Computed values

* LaScAl2O6 in R32: r²SCAN unit-cell volume (hexagonal axes) 308.1 Å³, number of formula units Z 3
* AlBP2 in P-4m2: r²SCAN+D3(BJ) unit-cell volume 62.55 Å³, number of formula units Z 1
* HfAuAl in F4̄3m, no. 216: PET-MAD-S 1.6 (machine-learned potential) unit-cell volume (Z = 4) 244.0 Å³
* AlGa₅Te₆ in Cm, no. 8: rVV10 (remark: doubtful: it relaxed to a cell whose proportions differ from the given one's by over 8%) unit-cell volume (24 atoms) 762.2 Å³, volume per atom 31.76 Å³
* Ba₄GdPd₃O₁₂ in C2/m, no. 12: r²SCAN unit-cell volume 596.8 Å³, number of atoms in the cell 40
* Ba₅Ga₆O₁₄ in Cmc2₁, no. 36: HSE06 unit-cell volume (Z = 4) 1628 Å³
* GaSc2Al2N5 in C2: r²SCAN unit-cell volume 242.4 Å³, number of atoms in the cell 20
* Cs₂PdC₂ in P3̄m1, no. 164: GGA-PBEsol unit-cell volume 141.8 Å³, number of formula units Z 1, volume per atom 28.36 Å³
* Zr₄TiC₅ in I4/mmm, no. 139: r²SCAN unit-cell volume (20 atoms) 251.1 Å³, volume per atom 12.55 Å³
* Na₄ZnAs₂ in R3̄m, no. 166: r²SCAN unit-cell volume (hexagonal axes, 21 atoms) 561.1 Å³, volume per atom 26.72 Å³
* Sr₂GaNbO₆ in P4/mmm, no. 123: GGA-PBEsol unit-cell volume (10 atoms) 123.9 Å³
* La2Rh4AuGe3 in P-4m2: r²SCAN unit-cell volume 190.1 Å³, number of atoms in the cell 10, volume per atom 19.01 Å³
* Mn₆ZnSiN₂ in P4/mmm, no. 123: MACE-MPA-0 (machine-learned potential) unit-cell volume 107.7 Å³, number of atoms in the cell 10
* HfSi₅N₈ in I4̄, no. 82: GGA-PBE unit-cell volume (Z = 2) 299.7 Å³, volume per atom 10.70 Å³
* cadmium zirconate in R3̄, no. 148: GGA-PBEsol unit-cell volume (hexagonal axes, Z = 6) 395.7 Å³
* FePd₂Ag in P4/mmm, no. 123: EAM (force field) unit-cell volume (4 atoms) 58.17 Å³, volume per atom 14.54 Å³
* TaTi₂S₂Se₄ in Cm, no. 8: rVV10 unit-cell volume (Z = 2) 391.8 Å³
* Sc₃Sn in Pm3̄m, no. 221: r²SCAN unit-cell volume (4 atoms) 91.98 Å³
* pyrite-type palladium(II) fluoride: HSE06 unit-cell volume (Z = 4) 153.6 Å³, volume per atom 12.80 Å³
* antimony telluride in R3̄c, no. 167: r²SCAN unit-cell volume (hexagonal axes, Z = 6) 1088 Å³
* marcasite-type RuSb2 in Pnnm: GGA-PBEsol unit-cell volume 126.0 Å³, number of atoms in the cell 6, volume per atom 21.00 Å³
* LaRuSbO₆ in P312, no. 149: HSE06 unit-cell volume (Z = 1) 123.7 Å³
* NiAg in Pm3̄m, no. 221: GGA-PBEsol unit-cell volume (Z = 1) 26.89 Å³, volume per atom 13.45 Å³
* L12 Mn₃Ir in Pm3̄m, no. 221: GGA-PBE unit-cell volume 50.08 Å³, number of atoms in the cell 4
* PdAl₆ in P4/mmm, no. 123: HSE12s+SOC unit-cell volume (7 atoms) 117.9 Å³, volume per atom 16.84 Å³
* HgSnBi₂ in Fm3̄m, no. 225: r²SCAN unit-cell volume 460.8 Å³, number of formula units Z 4
* cesium sulfide in P6₃/mmc, no. 194: LDA unit-cell volume 204.8 Å³, number of formula units Z 2
* Ta₂O₃(SeO₃)₂ in C2/m, no. 12: r²SCAN+D4 unit-cell volume (26 atoms) 410.5 Å³
* Cu₂MgIn₂S₅ in Cm, no. 8: HSE06 unit-cell volume (20 atoms) 436.0 Å³
* Ta₂WGe₆ in C222, no. 21: MACE-MPA-0 (machine-learned potential) unit-cell volume 286.0 Å³, number of formula units Z 2, volume per atom 15.89 Å³
* IrNiCu₂Al₄ in Cmmm, no. 65: GGA-PBE unit-cell volume 210.5 Å³, number of formula units Z 2
* In₅GaN₂Bi₄ in C2, no. 5: GGA-PBEsol unit-cell volume 638.3 Å³, number of atoms in the cell 24